Simulation summary

## LaYS3 (P21/m), (100) facet, S termination above Y (out of YS), S (out of YS) and LaS, from the bulk band edges
HSE results
surface ionization energy: 5.81 eV

## C11H12Br2N2Pd (P-1)
r2SCAN + spin-orbit coupling results
r2SCAN gap with the coupling: 1.36 eV

## MgCrV(PO4)2F2 (P-1)
r2SCAN+U results
mean spins with what they induce (Cr): 3 μB
mean spins with what they induce (V): 2 μB

## CsGdZnSe3 (Cmcm)
r2SCAN+rVV10 results
theoretical least direct gap slope with log volume: -0.03 eV
log moment slope with log volume: 0.01
hydrostatic bulk modulus: 27.0 GPa

## Pd6AlGe (P4/mmm)
r²SCAN results
quadrupole coupling size (Ge): 3.74 MHz
highest NQR line (Ge): 0.624 MHz

## SnSTe (P21/c)
r2SCAN+D3(BJ) results
formation energy: -0.28 eV per atom

## cubic ZrN, (100) facet
PET-MAD, on structures that it relaxed and DFT didn't results
remark: on (100), O next to Zr, H to N
energy of H2O's fragments side by side by a learned potential, which relaxed the structures: -0.63 eV

## LaSbS2Br2 (P21/c), Te on the Sb site (TeSb), site multiplicity 4, Wyckoff letter e, coordinates 0.23 0.05 0.96
r2SCAN+rVV10 with HSE06 band edges results
emission width at 300 K (hole capture at charge 0): 0.50 eV

## LiCe2HO3 (Immm)
r²SCAN results
mean Bader basin volume (Li): 2.6 Å³
mean Bader basin volume (Ce): 17.1 Å³
mean Bader basin volume (O): 13.0 Å³
mean Bader basin volume (H): 7.5 Å³

## Rb2SiH4 (P21/m)
r²SCAN results
formation energy: -0.18 eV per atom

## pyrochlore La2Ti2O7
r²SCAN results
distance to the next valence band: 0.00 eV

## Sc4Mg3Ag (P4/mmm)
r²SCAN results
formation energy: -0.09 eV per atom

## clinopyroxene MgGeO3 (C2/c), O vacancy, site 8f at 0.12 0.26 0.12, in the growth that favours it most
r2SCAN with HSE06 band edges results
remark: further charges may be stable
formation energy with Fermi level at valence band top (charge +2): -2.56 eV
formation energy with Fermi level at valence band top (charge +1): -0.79 eV
formation energy with Fermi level at valence band top (charge 0): 0.85 eV

## PdNi2Cd (P4/mmm)
PET-OMat-S (machine-learned potential) results
lowest optical phonon at the zone centre (negative if imaginary): 108.6 cm⁻¹

## Ni2TiO4 (Fd-3m), (210) facet
r2SCAN+U results
surface energy: 1.73 J/m²

## MoGe3P5 (P-3)
r2SCAN+rVV10 results
density: 4.35 g/cm³
energy above competing phases: 95 meV/atom
cohesive energy: 4.13 eV/atom
states at Fermi level: 0.08 per eV per atom